First-principles data

Zr4PdCu3 (Pmm2)
functional: r2SCAN
energy above hull: 41 meV/atom
cohesive energy: 5.08 eV/atom
states at Fermi level: 0.73 per eV per atom
unenhanced Sommerfeld coefficient: 13.84 mJ/(mol K²)
density: 7.67 g/cm³